crystal & space group & method & 11 component of the elastic stiffness tensor in Voigt notation [GPa] & 12 component of the elastic stiffness tensor in Voigt notation [GPa] & 13 component of the elastic stiffness tensor in Voigt notation [GPa] & 22 component of the elastic stiffness tensor in Voigt notation [GPa] & 23 component of the elastic stiffness tensor in Voigt notation [GPa] & 33 component of the elastic stiffness tensor in Voigt notation [GPa] \\
\hline
Nb12VSn3 & Pmmm & r2SCAN & 293 & 108 & 114 & 286 & 121 & 278 \\